| Formula | Space group | System | Method | Remark | Result |
|---|---|---|---|---|---|
| Ni<sub>2</sub>GeSi | P2<sub>1</sub> | - | vdW-DF | doubtful: it relaxed to a cell whose proportions differ from the given one's by over 8% | density of states within about 0.2 eV of the Fermi energy 0.433 states/eV per atom |
| SrSnS<sub>2</sub> | P2<sub>1</sub>/c | (100) surface plane, S termination above Sn and S, from the bulk band edges | HSE06 | - | surface electron affinity χ 3.90 eV |
| Mg<sub>5</sub>Pd<sub>3</sub>Ag | P6<sub>3</sub>/mcm | - | r2SCAN | - | ε<sub>1</sub> at 633 nm -14; ε<sub>2</sub> at 633 nm 6.4 |
| Co<sub>3</sub>Al | P4/mmm | - | HSE06 | doubtful: it includes the strain energy of another functional's geometry | E<sub>form</sub> -0.39 eV atom⁻¹ |
| PbO<sub>2</sub> | Pnma | - | r2SCAN | - | K/G 2.71; longitudinal elastic wave velocity (v<sub>l</sub>) 4.09 km/s; transverse sound velocity 2.03 km/s; mean sound velocity v<sub>m</sub> 2.28 km/s; Debye temperature 287 K; minimum lattice contribution to the thermal conductivity 0.81 W m⁻¹ K⁻¹ |
| V<sub>2</sub>H | I4<sub>1</sub>/amd | - | r2SCAN | - | electrical resistivity along the a axis at 300 K 23 uOhm cm; ρ<sub>c</sub>(300 K) 32 uOhm cm |
| Ca<sub>2</sub>AgSi | P2<sub>1</sub>/m | - | r2SCAN | - | average Bader charge of Ca 1.36 e; average Bader charge of Ag -1.16 e; average Bader charge of Si -1.57 e |
| PaZr4S8 | R-3m | - | r2SCAN | - | average Bader volume of Pa 19.4 Å3; average Bader volume of Zr 13.1 Å3; average Bader volume of S 27.2 Å3 |
| SrMgSi | Pnma | - | r2SCAN | - | K/G 1.28; longitudinal elastic wave velocity (v<sub>l</sub>) 5.53 km/s; transverse sound velocity 3.43 km/s; mean sound velocity v<sub>m</sub> 3.78 km/s; Debye temperature 383 K; minimum lattice contribution to the thermal conductivity 0.80 W m⁻¹ K⁻¹ |
| amorphous Zr63Hf37 oxide | - | - | r2SCAN | a learned potential made the glass | low-frequency dielectric constant 22.099 |
| Sr<sub>3</sub>Sn<sub>2</sub>O<sub>7</sub>(100) covered by TiAl(110) | - | - | r2SCAN+rVV10 | - | minimum distance across the interface d<sub>min</sub> 1.96 Å; interface dipole barrier 3.15 eV |
| a-(In<sub>2</sub>O<sub>3</sub>)<sub>0.734</sub>(Al<sub>2</sub>O<sub>3</sub>)<sub>0.101</sub>(SnO<sub>2</sub>)<sub>0.165</sub> | - | - | r2SCAN+rVV10 | a learned potential made the glass | optical dielectric constant 4.28; ε<sub>s</sub> 15.0 |
| Y2Ni5Ge3 | Cmc21 | - | r2SCAN | - | resistivity × MFP, worst axis 29.3 ×10⁻¹⁶ Ω m² |
| GdCrTeO<sub>6</sub> | P-31c | at 300 K | r2SCAN+U | - | third- to second-order force ratio F<sub>3</sub>/F<sub>2</sub> in percent at classical thermal displacements 13; four-phonon percentage of the total scattering rate of heat-carrying phonons 4; coherence contribution to lattice thermal conductivity in percent 3 |
| TaPd6Zn | P4/mmm | at 12 GPa | LDA | - | calculated VBM–CBM gap 0.00 eV |
| Ba4PoTe3 | Pm-3m | - | LDA (VWN) | - | harmonic average of the effective mass of holes over crystal directions 0.348 m_0 |